DFT results

At the r2SCAN level, Ag2 Sc2 Tc1 in P4/mmm shows a unit cell volume (Z = 2) of 181.0 Å³.
At the PBE+D3(BJ) level, Bi4 Ge1 Sn1 Te8 in Cm shows a cell volume of 904.9 Å³ and a number of formula units Z of 2.
According to r2SCAN, Pd3 Sn2 Te2 in P21/c has a unit-cell volume of 318.2 Å³, a number of formula units Z of 2 and a volume per atom of 22.73 Å³.
At the r2SCAN level, Al7 Ir1 O32 Ru8 in P-1 shows a conventional cell volume (48 atoms) of 474.2 Å³.
According to r2SCAN, CeBi6O12 in P-1 has a volume of the conventional unit cell of 595.8 Å³ and a number of atoms in the cell of 38.
At the r²SCAN+rVV10 level, Cd3 Cs2 Te4 in Ibam shows a conventional cell volume of 1365 Å³, a number of formula units Z of 4 and a volume per atom of 37.93 Å³.
At the r2SCAN level, Si4 Ti1 W1 in F222 shows a cell volume V (24 atoms) of 327.7 Å³ and a volume per atom of 13.66 Å³.
At the HSE06 level, MgMnAu3Sn in R3m (remark: not the ground state) shows a unit-cell volume (hexagonal axes, 18 atoms) of 356.7 Å³.
According to r2SCAN, C2 O2 Tl1 in C2/m has a unit cell volume of 332.2 Å³ and a number of atoms in the cell of 20.
According to BLYP, cubic scandium oxide in Ia-3 has a volume of the unit cell of 992.0 Å³, a number of atoms in the cell of 80 and a volume per atom of 12.40 Å³.
At the PBEsol level, gold (Au) shows a conventional cell volume (4 atoms) of 67.90 Å³.
According to rev-vdW-DF2, Br2 I2 Pd1 in Cmmm has a volume of the conventional unit cell (Z = 2) of 309.5 Å³ and a volume per atom of 30.95 Å³.
At the GFN1-xTB (tight binding) level, silicon carbide (SiC) in P3m1 shows a volume of the unit cell (Z = 4) of 91.88 Å³.
At the HSE06 level, Cs2 Pb1 Zn1 in P63/mmc shows a unit cell volume of 473.8 Å³ and a number of atoms in the cell of 8.
According to PBEsol, AlB3P2Bi2 in Cmm2 has a unit cell volume of 283.0 Å³ and a number of atoms in the cell of 16.
According to rigid-ion Morse (force field), alumina (Al2O3) in Cmc21 has a cell volume (Z = 4) of 237.6 Å³.